First-principles data

r²SCAN gives RbNaMgBr2Cl2 (Pmc21) a unit-cell volume (Z = 4) of 760.5 Å³.

r²SCAN predicts that the lithium titanium nitride Li5TiN3 (No. 44) has a unit-cell volume (18 atoms) of 169.2 Å³.